Zr4O7S in Pmm2, #25 by MACE-MPA-0 (machine-learned potential) → unit-cell volume 160.9 Å³, number of formula units Z 1